First-principles data

1. SrAl2B2O7 (R32, #155): N12 cell volume V (hexagonal axes) 492.8 Å³, number of atoms in the cell 36
2. Ti2NiPd3Si2Ge2 (C2, #5): DFT-PBEsol cell volume V (Z = 2) 297.6 Å³
3. BeHg4SSe4 (R3m, #160): r2SCAN+SOC cell volume V (hexagonal axes) 780.7 Å³, number of formula units Z 3, volume per atom 26.02 Å³
4. Os3Al (Fm-3m, #225): DFT-HSE06 cell volume V (Z = 4) 222.9 Å³
5. MoRu8 (I4/mmm, #139): GFN1-xTB (tight binding) cell volume V 263.5 Å³, number of atoms in the cell 18, volume per atom 14.64 Å³
6. Ni4Sn3Bi (Cm): SG4 cell volume V 274.9 Å³, number of formula units Z 2, volume per atom 17.18 Å³
7. LiWO3 (R-3c, #167): DFT-r2SCAN cell volume V (hexagonal axes) 312.0 Å³, number of formula units Z 6
8. Ca2MgTeS2 (Immm, #71): DFT-PBEsol cell volume V (12 atoms) 281.5 Å³